Computed values

1. Ir(111) on Bi2O3(010) (bismite structure): r2SCAN+rVV10 with HSE06 band edges electron barrier 1.56 eV
2. LaNi₃ contact on InP(001): r2SCAN with HSE06 band edges (remark: this method failed its lab check) electron barrier -0.17 eV, hole barrier 1.51 eV
3. cubic NiAl(110)/cubic CdS(110): r2SCAN+rVV10 with HSE06 band edges (remark: this method failed a lab check: a barrier's change between two metals on one substrate) electron barrier -0.20 eV, hole barrier 2.31 eV
4. P213 RhSi(110) on Cmce P(010): r2SCAN+rVV10 with HSE06 band edges (remark: this method failed a lab check: a barrier's change between two metals on one substrate) electron barrier 0.33 eV, hole barrier 0.06 eV
5. tetragonal Nb₃Si(100)/cubic In₂O₃(100): r2SCAN+rVV10 with HSE06 band edges (remark: this method failed a lab check: a barrier's change between two metals on one substrate) electron barrier -0.67 eV, hole barrier 3.27 eV
6. C2/m TaTe2(20-1) on P42/nmc ZrO2(101): r2SCAN+rVV10 with HSE06 band edges (remark: this method failed a lab check: a barrier's change between two metals on one substrate) electron barrier 2.85 eV, hole barrier 2.84 eV